Simulation summary

- LaTc2B2 (Fddd, #70): r2SCAN volume of the conventional unit cell 627.6 Å³, number of atoms in the cell 40
- BaSrMg2In6 (C222): HSE06 unit-cell volume 577.2 Å³, number of atoms in the cell 20
- InSe (P63/mmc): PBEsol cell volume (Z = 2) 98.73 Å³
- Li5HCl4 (I4/mmm, #139): SevenNet-0+D3(BJ) (machine-learned potential) conventional cell volume (Z = 2) 297.0 Å³
- TiMo (C2/m, #12): r2SCAN volume of the conventional unit cell 129.6 Å³, number of atoms in the cell 8
- Ta5W (P4/mmm): EAM (force field) volume of the conventional unit cell 105.4 Å³, number of atoms in the cell 6
- Sr2HfPbO6 (Fm-3m, #225): PBE cell volume V 596.2 Å³, number of formula units Z 4
- tetragonal yttrium niobate: PBEsol cell volume (Z = 4) 291.1 Å³, volume per atom 12.13 Å³
- BaAl2P2 (P63/mmc, #194): MACE-MPA-0 (machine-learned potential) volume of the conventional unit cell (Z = 2) 242.8 Å³
- Ca4HfZrO8 (Pbam, #55): r2SCAN volume of the conventional unit cell 368.8 Å³, number of atoms in the cell 28, volume per atom 13.17 Å³
- Zr2SOH2Br2 (Pm, #6): r²SCAN+D3(BJ) cell volume V (8 atoms) 137.0 Å³
- LaRh2Si2N (I4/mmm): PET-OMat-S (machine-learned potential) cell volume 193.2 Å³, number of formula units Z 2
- Ru2CuAl9 (P-3m1, #164): LDA conventional cell volume (Z = 1) 167.6 Å³
- Ga2AlAsSb2 (P3m1, #156): HSE06 conventional cell volume (Z = 1) 162.5 Å³
- Hg2GeSe4 (I-4, #82): PBEsol unit cell volume 365.4 Å³, number of formula units Z 2, volume per atom 26.10 Å³
- TiNb2Al9 (C2/m, #12): PBEsol conventional cell volume 375.2 Å³, number of formula units Z 2, volume per atom 15.63 Å³